Calculated properties

r2SCAN meta-GGA predicts that MoO$_{4}$Sn (Cmmm, #65) has a volume of the conventional unit cell (Z = 2) of 142.0 Å³.
SevenNet-l3i5 (machine-learned potential) gives HfO$_{6}$Zr$_{2}$ (Immm, #71) a cell volume of 202.0 Å³ and a number of atoms in the cell of 18.
PET-OMat-S+D3(BJ) (machine-learned potential) predicts that OS$_{3}$Sc$_{2}$Sr (Cmc2$_{1}$, #36) has a unit cell volume of 531.3 Å³ and a number of atoms in the cell of 28.
r2SCAN meta-GGA predicts that In$_{2}$O$_{7}$Si$_{2}$ (P2$_{1}$/m, #11) has a unit cell volume (Z = 2) of 259.6 Å³.
r2SCAN meta-GGA gives RbSmP4O12 (C2/c) a unit-cell volume (72 atoms) of 990.7 Å³.
DFT (PBEsol) gives LiAg3Cl4 (Pm-3m) a unit cell volume of 157.6 Å³ and a number of formula units Z of 1.
r2SCAN+U gives Cu$_{2}$O$_{3}$V (P$\bar{1}$, #2) a conventional cell volume (Z = 2) of 131.6 Å³ and a volume per atom of 10.97 Å³.
HSE06 hybrid DFT predicts that InLuSe$_{2}$ (R3m, #160) has a cell volume V (hexagonal axes, 12 atoms) of 335.1 Å³ and a volume per atom of 27.93 Å³.
PBEsol+D3(BJ) predicts that antifluorite CMg$_{2}$ has a unit cell volume of 154.1 Å³ and a number of atoms in the cell of 12.
r2SCAN meta-GGA predicts that LuAuPb (P63mc) has a unit cell volume of 144.5 Å³ and a number of atoms in the cell of 6.
r2SCAN+rVV10 gives BC8 Sn a unit cell volume of 506.1 Å³ and a number of atoms in the cell of 16.
HSEsol gives BLiMgS$_{3}$ (Cc, #9) a unit cell volume of 453.8 Å³ and a number of formula units Z of 4.
r2SCAN meta-GGA predicts that SmCu2Sn2 (P4/nmm) has a unit-cell volume (10 atoms) of 205.6 Å³.
r2SCAN meta-GGA gives Co$_{4}$FeMn (P3m1, #156) a cell volume of 68.88 Å³, a number of formula units Z of 1 and a volume per atom of 11.48 Å³.
r2SCAN meta-GGA gives Ni5Cu (P4/mmm) a conventional cell volume (6 atoms) of 63.91 Å³ and a volume per atom of 10.65 Å³.
r2SCAN meta-GGA gives GeO$_{3}$Pb (Pm$\bar{3}$m, #221) a unit cell volume (5 atoms) of 56.65 Å³.
PET-OMat-S (machine-learned potential) predicts that MnMo$_{7}$ (P4/mmm, #123) has a unit cell volume of 121.7 Å³ and a number of formula units Z of 1.
PET-OMAD-S (machine-learned potential) predicts that Y3ScAg4 (Im-3m) has a volume of the conventional unit cell (Z = 2) of 353.3 Å³.
DFT (PBEsol) gives CdHg$_{3}$MgTe$_{5}$ (Imm2, #44) a cell volume (20 atoms) of 684.2 Å³ and a volume per atom of 34.21 Å³.
HSE06 hybrid DFT predicts that RaO (P63/mmc) has a conventional cell volume (Z = 2) of 89.96 Å³.
r2SCAN+rVV10 predicts that RbNaCu2O4 (P-1) has a unit-cell volume (16 atoms) of 233.6 Å³.
PET-OMAD-S (machine-learned potential) gives HfLi$_{3}$Se$_{6}$Zr$_{2}$ (P$\bar{3}$1m, #162) a volume of the unit cell of 231.3 Å³ and a number of formula units Z of 1.
PET-OMat-S (machine-learned potential) gives Al$_{7}$Cd (P4/mmm, #123) a unit cell volume of 139.2 Å³ and a number of formula units Z of 1.
r2SCAN+rVV10 gives Ga$_{2}$LiMg (I4/mmm, #139) a unit cell volume of 133.4 Å³ and a number of atoms in the cell of 8.